orthorhombic CuMnNp$_2$O$_8$ (#65) by DFT-r2SCAN -> hull distance 76 meV atom⁻¹, atomization energy per atom 5.70 eV atom⁻¹, DOS at the Fermi level 0.17 per eV per atom, bare linear specific-heat coefficient γ$_b$ 4.8 mJ/(mol K²), ρ$_{calc}$ 8.22 g cm⁻³, ΔH$_f$ (incl. SOC) -2.522 eV atom⁻¹
cubic UPuFeRu (#216) by DFT-r2SCAN -> atomization energy per atom 5.07 eV atom⁻¹, DOS at the Fermi level 0.88 per eV per atom, bare linear specific-heat coefficient γ$_b$ 8.32 mJ/(mol K²), ρ$_{calc}$ 15.86 g cm⁻³, ΔH$_f$ (incl. SOC) -0.194 eV atom⁻¹
monoclinic CaAu$_8$Zn$_2$ (#12) by DFT-r2SCAN -> hull distance 39 meV atom⁻¹, atomization energy per atom 3.25 eV atom⁻¹, DOS at the Fermi level 0.21 per eV per atom, bare linear specific-heat coefficient γ$_b$ 5.5 mJ/(mol K²), ρ$_{calc}$ 14.88 g cm⁻³, ΔH$_f$ (incl. SOC) -0.306 eV atom⁻¹
trigonal InAlVF$_6$ (#149) by r²SCAN+U -> C$_v$(50 K) 47.7 J/(mol K), C$_v$(100 K) 90.0 J/(mol K), C$_v$(200 K) 153.0 J/(mol K), C$_v$(298 K) 184.5 J/(mol K), C$_v$(600 K) 212.4 J/(mol K), C$_v$(1000 K) 220.5 J/(mol K)
monoclinic Ca$_3$Ni$_4$In$_7$ (#12) by DFT-r2SCAN -> hull distance 80 meV atom⁻¹, atomization energy per atom 3.31 eV atom⁻¹, DOS at the Fermi level 0.48 per eV per atom, bare linear specific-heat coefficient γ$_b$ 16.0 mJ/(mol K²), ρ$_{calc}$ 6.62 g cm⁻³
hexagonal ScIrAl (#189) by DFT-r2SCAN -> hull distance 58 meV atom⁻¹, atomization energy per atom 5.92 eV atom⁻¹, DOS at the Fermi level 0.63 per eV per atom, bare linear specific-heat coefficient γ$_b$ 4.47 mJ/(mol K²), ρ$_{calc}$ 8.57 g cm⁻³, ΔH$_f$ (incl. SOC) -0.991 eV atom⁻¹
CoNi5 (P2/m), +1% biaxial strain in the (100) plane by PBEsol+DMFT -> Sommerfeld coefficient γ 140.40 mJ/(mol K²)
hexagonal Nb$_3$AlB$_8$ (#191) by r²SCAN, quasi-harmonic to first order, at constant pressure, with the electrons' part, if any -> r2SCAN isobaric heat capacity at 300 K 197 J/(mol K)
hexagonal La$_5$AgBi$_3$ (#193) by r²SCAN+rVV10 -> hull distance 16 meV atom⁻¹, atomization energy per atom 4.48 eV atom⁻¹, DOS at the Fermi level 0.92 per eV per atom, bare linear specific-heat coefficient γ$_b$ 19.53 mJ/(mol K²), ρ$_{calc}$ 8.37 g cm⁻³, ΔH$_f$ (incl. SOC) -0.913 eV atom⁻¹
orthorhombic La$_3$MgCu$_3$ (#63) by DFT-r2SCAN -> hull distance 36 meV atom⁻¹, atomization energy per atom 3.73 eV atom⁻¹, DOS at the Fermi level 0.77 per eV per atom, bare linear specific-heat coefficient γ$_b$ 12.74 mJ/(mol K²), ρ$_{calc}$ 6.20 g cm⁻³
BaFeRhP2 (I-4m2) by PBEsol+DMFT -> Sommerfeld coefficient γ 5.575 mJ/(mol K²)
tetragonal CaPdCuAs$_2$ (#119) by DFT-r2SCAN -> hull distance 40 meV atom⁻¹, atomization energy per atom 3.85 eV atom⁻¹, DOS at the Fermi level 0.24 per eV per atom, bare linear specific-heat coefficient γ$_b$ 2.80 mJ/(mol K²), ρ$_{calc}$ 6.54 g cm⁻³